Computed values

DFT (PBEsol) run on L12 Ni3Co (Pm-3m, no. 221) finished: volume of the unit cell (4 atoms) = 41.59 Å³
r²SCAN+rVV10 run on BaCaBe4As4 (P-3m1, no. 164) finished: unit-cell volume = 189.3 Å³, number of atoms in the cell = 10